Calculated properties

crystal; symmetry; system; method; work function [eV]
Ti2Al; P6_3/mmc, No. 194; (11-20) face; r2SCAN; 4.47
Sr2PdAg; P4/mmm; (110) surface, 5.3 Å film; MVS; 2.26
CuIn2AsS2; I-4m2; (103) surface, ending in half a plane of In over S; r2SCAN; 5.30
Na8Cd; I4/mmm, No. 139; (110) face; r2SCAN+rVV10; 2.79
LaGd2Ni9; R-3m, No. 166; (10-14) face; r2SCAN; 3.18
Sr2LaPt; P4/nmm, No. 129; (101) face, top layer a half layer of Sr, then Pt; r2SCAN; 2.71
ScZrTc4; P6_3mc, No. 186; (21-30) face; r2SCAN; 3.92
lacunar spinel GaTa4Se8; -; (100) face, top layer 4 Se, then 2 Ta; r2SCAN; 4.68